Calculated properties

compound; symmetry; functional; remark; mass enhancement by the Gutzwiller approximation; root-mean-square local moment along one axis by the Gutzwiller approximation, on the most magnetic site [μB]
Al1 Co1 Er1; Amm2; r²SCAN+Gutzwiller; 4f moments left out; 1.11; 1.37